First-principles data

rhombohedral Li₂O₆SbTa (R3) by r²SCAN -> hull distance 9 meV atom⁻¹, cohesive energy E_c 5.46 eV/atom, crystal density 6.60 g/cm^3, formation energy per atom including spin-orbit coupling -2.385 eV/atom